Ni₂Se₃S (R-3) by r²SCAN+rVV10 => B0 84 GPa
crystal of GaSb with magnesium doping of 10^18.8 per cm³, thermally annealed at 450 °C following 690 °C growth at anion share 0.5 under hydrogen at 10^−1 bar by HSE (33% exact exchange) defect energies in mass action => base-10 logarithm of the hole concentration per cm³ 18.80, decimal logarithm of the compensation charge density in cm⁻³ 13.24, log₁₀ solid solubility (cm⁻³) 19.54, chemical-potential supersaturation -0.297 eV
zirconium triselenide (P2₁/m) by HSE06 => computed Eg 1.04 eV [observed: optical gap 1.25 eV (ZrSe3 type)]
InB₃N₄ (P-43m) by MACE-MPA-0 (machine-learned potential) => min. optical phonon freq. at Γ (imag. as negative) 232.6 cm^-1
Lu2Ni3Zn14 (R-3m) by a learned potential, Reuss's bound at 300 K, on a structure that the potential relaxed and DFT didn't => Reuss bulk modulus at 300 K from a machine-learning interatomic potential 95.9 GPa
Zr₃GeO₇ (R3m) by HSE06 => computed Eg 4.03 eV
BeGa₂S₄ (I-4) by r²SCAN => calculated density 3.42 g/cm^3, decomposition energy ΔEd (compound minus competing phases) 6 meV atom⁻¹, energy of cohesion 3.98 eV per atom
Sr₂P₂Se₆ (P2₁/c) by HSEsol => computed minimum direct energy gap 3.16 eV, calculated density 4.50 g/cm^3
MgRh3 (I4/mmm) by r²SCAN => calculated density 9.77 g/cm^3, decomposition energy ΔEd (compound minus competing phases) 37 meV atom⁻¹, energy of cohesion 4.74 eV per atom, N(EF) 0.71 per eV per atom
Ta2RuAg (I4/mmm) by PBE => electronic density of states near the Fermi level (within about 0.2 eV) 0.714 states/eV per atom, mean Fermi speed 4.967 10⁵ m/s
Fe₃MoO₆ (P-1) by r²SCAN+U => magnetic moment per atom 0.20 μB per atom
LiCu₃Cl₄ (C2) by r²SCAN => calculated density 3.65 g/cm^3, energy of cohesion 3.23 eV per atom